{"compound": "hexagonal Co6Si4Tm", "space_group": "No. 187", "system": "(0001)-oriented surface, slab: large", "method": "RPBE", "Cl adsorption energy (RPBE) [eV]": -2.004}
{"compound": "tetragonal Ga2Mg3PbPt6", "space_group": "No. 139", "system": "(001)-oriented surface", "method": "RPBE", "Cl adsorption energy (RPBE) [eV]": -0.33}